With r2SCAN+SOC, we obtain for electrons in CuAuS4 [P2/c] (remark: The undoped crystal's own electrons and holes change the coefficient by 10 μV/K or more up to 10¹⁸ per cm³ at 300 K, up to 10¹⁹ at 600 K and up to 10²⁰ at 900 K, and the second set's often at heavier doping and lower temperature too. Those values hang on the gap, and on giving electrons and holes the same relaxation time. r2SCAN usually makes a gap too narrow. HSE06 gives these bands a gap of 0.71 eV) a Seebeck coefficient at 600 K and a carrier concentration of 1e+18 cm⁻³ of -70 μV/K, a Seebeck coefficient at 600 K and a carrier concentration of 1e+19 cm⁻³ of -190 μV/K, a Seebeck coefficient at 600 K and a carrier concentration of 1e+20 cm⁻³ of -251 μV/K and a Seebeck coefficient at 600 K and a carrier concentration of 1e+21 cm⁻³ of -96 μV/K.
Calculations on electrons as charge carriers in tetragonal In2CuAsTe2 [I-4m2, tetragonal] with HSE06+SOC yield a Seebeck coefficient at 600 K and a carrier concentration of 1e+18 cm⁻³ of -225 μV/K and a Seebeck coefficient at 600 K and a carrier concentration of 1e+19 cm⁻³ of -93 μV/K.
With r2SCAN+SOC, we obtain for electrons in Cu2Ga2Se3S [C2] (remark: The undoped crystal's own electrons and holes change the coefficient by 10 μV/K or more up to 10¹⁸ per cm³ at 900 K, and the second set's often at heavier doping and lower temperature too. Those values hang on the gap, and on giving electrons and holes the same relaxation time. r2SCAN usually makes a gap too narrow. HSE06 gives these bands a gap of 1.51 eV) a Seebeck coefficient at 600 K and a carrier concentration of 1e+18 cm⁻³ of -307 μV/K, a Seebeck coefficient at 600 K and a carrier concentration of 1e+19 cm⁻³ of -136 μV/K and a Seebeck coefficient at 600 K and a carrier concentration of 1e+20 cm⁻³ of -46 μV/K.
With r2SCAN+SOC, we obtain for electrons as charge carriers in orthorhombic WMg2O5 [Cmcm, orthorhombic] a Seebeck coefficient at 600 K and a carrier concentration of 1e+18 cm⁻³ of -651 μV/K, a Seebeck coefficient at 600 K and a carrier concentration of 1e+19 cm⁻³ of -454 μV/K, a Seebeck coefficient at 600 K and a carrier concentration of 1e+20 cm⁻³ of -260 μV/K and a Seebeck coefficient at 600 K and a carrier concentration of 1e+21 cm⁻³ of -102 μV/K.
Calculations on mobile holes (h⁺) in cubic Hg3S2F2 [I213, cubic] with r2SCAN+SOC yield a Seebeck coefficient at 600 K and a carrier concentration of 1e+18 cm⁻³ of 808 μV/K, a Seebeck coefficient at 600 K and a carrier concentration of 1e+19 cm⁻³ of 609 μV/K, a Seebeck coefficient at 600 K and a carrier concentration of 1e+20 cm⁻³ of 411 μV/K and a Seebeck coefficient at 600 K and a carrier concentration of 1e+21 cm⁻³ of 211 μV/K.
With r2SCAN+SOC, we obtain for mobile holes (h⁺) in tetragonal PtNa2H4 [I4/mmm, tetragonal] a Seebeck coefficient at 600 K and a carrier concentration of 1e+18 cm⁻³ of 794 μV/K, a Seebeck coefficient at 600 K and a carrier concentration of 1e+19 cm⁻³ of 596 μV/K, a Seebeck coefficient at 600 K and a carrier concentration of 1e+20 cm⁻³ of 397 μV/K and a Seebeck coefficient at 600 K and a carrier concentration of 1e+21 cm⁻³ of 200 μV/K.
Calculations on electrons as charge carriers in rhombohedral InCdSbS [R3m, rhombohedral] with r2SCAN+SOC (remark: The undoped crystal's own electrons and holes change the coefficient by 10 μV/K or more up to 10¹⁹ per cm³ at 300 K, up to 10¹⁹ at 600 K and up to 10²⁰ at 900 K, and the second set's often at heavier doping and lower temperature too. Those values, of which some even have their sign reversed, hang on the gap, and on giving electrons and holes the same relaxation time. r2SCAN usually makes a gap too narrow. HSE06 gives these bands a gap of 0.04 eV) yield a Seebeck coefficient at 600 K and a carrier concentration of 1e+18 cm⁻³ of 10 μV/K, a Seebeck coefficient at 600 K and a carrier concentration of 1e+19 cm⁻³ of -37 μV/K and a Seebeck coefficient at 600 K and a carrier concentration of 1e+20 cm⁻³ of -65 μV/K.
Calculations on holes in HfGa2 [I41/amd] with HSE06+SOC yield a Seebeck coefficient at 600 K and a carrier concentration of 1e+18 cm⁻³ of 7 μV/K, a Seebeck coefficient at 600 K and a carrier concentration of 1e+19 cm⁻³ of 7 μV/K, a Seebeck coefficient at 600 K and a carrier concentration of 1e+20 cm⁻³ of 7 μV/K and a Seebeck coefficient at 600 K and a carrier concentration of 1e+21 cm⁻³ of 6 μV/K.
With r2SCAN+SOC, we obtain for electrons as charge carriers in monoclinic C7H7CaNO6 [C2/c, monoclinic] (remark: The electrons are so heavy that they may hop rather than move in bands, which the calculation assumes) a Seebeck coefficient at 600 K and a carrier concentration of 1e+18 cm⁻³ of -772 μV/K, a Seebeck coefficient at 600 K and a carrier concentration of 1e+19 cm⁻³ of -574 μV/K, a Seebeck coefficient at 600 K and a carrier concentration of 1e+20 cm⁻³ of -375 μV/K and a Seebeck coefficient at 600 K and a carrier concentration of 1e+21 cm⁻³ of -177 μV/K.
Calculations on electrons as charge carriers in A-type Y2O3 with HSE06+SOC yield a Seebeck coefficient at 600 K and a carrier concentration of 1e+18 cm⁻³ of -625 μV/K, a Seebeck coefficient at 600 K and a carrier concentration of 1e+19 cm⁻³ of -428 μV/K, a Seebeck coefficient at 600 K and a carrier concentration of 1e+20 cm⁻³ of -239 μV/K and a Seebeck coefficient at 600 K and a carrier concentration of 1e+21 cm⁻³ of -119 μV/K.
With HSE06+SOC, we obtain for electrons in BaBi2O4 [R-3m] a Seebeck coefficient at 600 K and a carrier concentration of 1e+18 cm⁻³ of -780 μV/K, a Seebeck coefficient at 600 K and a carrier concentration of 1e+19 cm⁻³ of -582 μV/K, a Seebeck coefficient at 600 K and a carrier concentration of 1e+20 cm⁻³ of -384 μV/K and a Seebeck coefficient at 600 K and a carrier concentration of 1e+21 cm⁻³ of -186 μV/K.
With HSE06+SOC, we obtain for electrons in Zn2GeS4 [I-42m] a Seebeck coefficient at 600 K and a carrier concentration of 1e+18 cm⁻³ of -519 μV/K, a Seebeck coefficient at 600 K and a carrier concentration of 1e+19 cm⁻³ of -331 μV/K, a Seebeck coefficient at 600 K and a carrier concentration of 1e+20 cm⁻³ of -196 μV/K and a Seebeck coefficient at 600 K and a carrier concentration of 1e+21 cm⁻³ of -103 μV/K.
Calculations on mobile holes (h⁺) in rhombohedral WLaN3 with r2SCAN+SOC (remark: The undoped crystal's own electrons and holes change the coefficient by 10 μV/K or more up to 10¹⁸ per cm³ at 900 K, and the second set's often at heavier doping and lower temperature too. Those values hang on the gap, and on giving electrons and holes the same relaxation time. r2SCAN usually makes a gap too narrow. HSE06 gives these bands a gap of 1.91 eV) yield a Seebeck coefficient at 600 K and a carrier concentration of 1e+18 cm⁻³ of 737 μV/K, a Seebeck coefficient at 600 K and a carrier concentration of 1e+19 cm⁻³ of 539 μV/K, a Seebeck coefficient at 600 K and a carrier concentration of 1e+20 cm⁻³ of 342 μV/K and a Seebeck coefficient at 600 K and a carrier concentration of 1e+21 cm⁻³ of 160 μV/K.
With r2SCAN+SOC, we obtain for mobile holes (h⁺) in orthorhombic Sn2BaIF5 [Pmma, orthorhombic] a Seebeck coefficient at 600 K and a carrier concentration of 1e+18 cm⁻³ of 593 μV/K, a Seebeck coefficient at 600 K and a carrier concentration of 1e+19 cm⁻³ of 395 μV/K, a Seebeck coefficient at 600 K and a carrier concentration of 1e+20 cm⁻³ of 199 μV/K and a Seebeck coefficient at 600 K and a carrier concentration of 1e+21 cm⁻³ of 50 μV/K.
Calculations on electrons as charge carriers in orthorhombic BaCsPS4 [Pnma, orthorhombic] with r2SCAN+SOC yield a Seebeck coefficient at 600 K and a carrier concentration of 1e+18 cm⁻³ of -537 μV/K, a Seebeck coefficient at 600 K and a carrier concentration of 1e+19 cm⁻³ of -340 μV/K, a Seebeck coefficient at 600 K and a carrier concentration of 1e+20 cm⁻³ of -158 μV/K and a Seebeck coefficient at 600 K and a carrier concentration of 1e+21 cm⁻³ of -49 μV/K.
Calculations on electrons as charge carriers in trigonal Ta2CaBa3O9 [P-3m1, trigonal] with r2SCAN+SOC yield a Seebeck coefficient at 600 K and a carrier concentration of 1e+18 cm⁻³ of -641 μV/K, a Seebeck coefficient at 600 K and a carrier concentration of 1e+19 cm⁻³ of -445 μV/K, a Seebeck coefficient at 600 K and a carrier concentration of 1e+20 cm⁻³ of -267 μV/K and a Seebeck coefficient at 600 K and a carrier concentration of 1e+21 cm⁻³ of -130 μV/K.
With r2SCAN+SOC, we obtain for mobile holes (h⁺) in orthorhombic HfZnBa2S5 [Cmc21, orthorhombic] (remark: The undoped crystal's own electrons and holes change the coefficient by 10 μV/K or more up to 10¹⁸ per cm³ at 900 K, and the second set's often at heavier doping and lower temperature too. Those values hang on the gap, and on giving electrons and holes the same relaxation time. r2SCAN usually makes a gap too narrow. HSE06 gives these bands a gap of 1.90 eV) a Seebeck coefficient at 600 K and a carrier concentration of 1e+18 cm⁻³ of 659 μV/K, a Seebeck coefficient at 600 K and a carrier concentration of 1e+19 cm⁻³ of 462 μV/K, a Seebeck coefficient at 600 K and a carrier concentration of 1e+20 cm⁻³ of 272 μV/K and a Seebeck coefficient at 600 K and a carrier concentration of 1e+21 cm⁻³ of 119 μV/K.
With HSE06+SOC, we obtain for electrons in ScTiSbO6 [P-31c] a Seebeck coefficient at 600 K and a carrier concentration of 1e+18 cm⁻³ of -777 μV/K, a Seebeck coefficient at 600 K and a carrier concentration of 1e+19 cm⁻³ of -579 μV/K, a Seebeck coefficient at 600 K and a carrier concentration of 1e+20 cm⁻³ of -382 μV/K and a Seebeck coefficient at 600 K and a carrier concentration of 1e+21 cm⁻³ of -196 μV/K.
With r2SCAN+SOC, we obtain for electrons as charge carriers in tetragonal double perovskite WCaSr2O6 a Seebeck coefficient at 600 K and a carrier concentration of 1e+18 cm⁻³ of -707 μV/K, a Seebeck coefficient at 600 K and a carrier concentration of 1e+19 cm⁻³ of -509 μV/K, a Seebeck coefficient at 600 K and a carrier concentration of 1e+20 cm⁻³ of -314 μV/K and a Seebeck coefficient at 600 K and a carrier concentration of 1e+21 cm⁻³ of -141 μV/K.
Calculations on mobile holes (h⁺) in trigonal Bi2YLi3 [P-3m1, trigonal] with r2SCAN+SOC (remark: The undoped crystal's own electrons and holes change the coefficient by 10 μV/K or more up to 10²⁰ per cm³ at 300 K, up to 10²⁰ at 600 K and up to 10²⁰ at 900 K, and the second set's often at heavier doping and lower temperature too. Those values, of which some even have their sign reversed, hang on the overlap, and on giving electrons and holes the same relaxation time. r2SCAN can close a real gap. HSE06 gives these bands no gap) yield a Seebeck coefficient at 600 K and a carrier concentration of 1e+18 cm⁻³ of -24 μV/K, a Seebeck coefficient at 600 K and a carrier concentration of 1e+19 cm⁻³ of -23 μV/K, a Seebeck coefficient at 600 K and a carrier concentration of 1e+20 cm⁻³ of -6 μV/K and a Seebeck coefficient at 600 K and a carrier concentration of 1e+21 cm⁻³ of 30 μV/K.
Calculations on electrons as charge carriers in tetragonal GeS2 [I-42d, tetragonal] with r2SCAN+SOC yield a Seebeck coefficient at 600 K and a carrier concentration of 1e+18 cm⁻³ of -680 μV/K, a Seebeck coefficient at 600 K and a carrier concentration of 1e+19 cm⁻³ of -482 μV/K, a Seebeck coefficient at 600 K and a carrier concentration of 1e+20 cm⁻³ of -288 μV/K and a Seebeck coefficient at 600 K and a carrier concentration of 1e+21 cm⁻³ of -131 μV/K.
Calculations on electrons as charge carriers in insoluble anhydrite (CaSO4) with HSE06+SOC yield a Seebeck coefficient at 600 K and a carrier concentration of 1e+18 cm⁻³ of -497 μV/K, a Seebeck coefficient at 600 K and a carrier concentration of 1e+19 cm⁻³ of -302 μV/K and a Seebeck coefficient at 600 K and a carrier concentration of 1e+20 cm⁻³ of -127 μV/K.
Calculations on mobile holes (h⁺) in monoclinic AgGeNbO5 [C2/c, monoclinic] with r2SCAN+SOC (remark: The holes are so heavy that they may hop rather than move in bands, which the calculation assumes) yield a Seebeck coefficient at 600 K and a carrier concentration of 1e+18 cm⁻³ of 805 μV/K, a Seebeck coefficient at 600 K and a carrier concentration of 1e+19 cm⁻³ of 606 μV/K, a Seebeck coefficient at 600 K and a carrier concentration of 1e+20 cm⁻³ of 408 μV/K and a Seebeck coefficient at 600 K and a carrier concentration of 1e+21 cm⁻³ of 208 μV/K.
Calculations on electrons as charge carriers in tetragonal AlNi2Hf2Sb [I-42d, tetragonal] with r2SCAN+SOC (remark: The undoped crystal's own electrons and holes change the coefficient by 10 μV/K or more up to 10¹⁸ per cm³ at 600 K and up to 10¹⁹ at 900 K, and the second set's often at heavier doping and lower temperature too. Those values hang on the gap, and on giving electrons and holes the same relaxation time. HSE06 gives these bands a gap of 0.59 eV) yield a Seebeck coefficient at 600 K and a carrier concentration of 1e+18 cm⁻³ of -483 μV/K, a Seebeck coefficient at 600 K and a carrier concentration of 1e+19 cm⁻³ of -441 μV/K, a Seebeck coefficient at 600 K and a carrier concentration of 1e+20 cm⁻³ of -252 μV/K and a Seebeck coefficient at 600 K and a carrier concentration of 1e+21 cm⁻³ of -91 μV/K.